Calculated properties

We ran r²SCAN on Ag3SiTe4 in No. 121 and found that its volume is 31 Å³ per atom.
We ran r2SCAN+rVV10 on the (100) surface of NaPrTe2 in Fd-3m (ending in NaPrTe2 over NaPrTe2) (remark: 4f levels left out) and found that its calculated gap at face is 1.29 eV.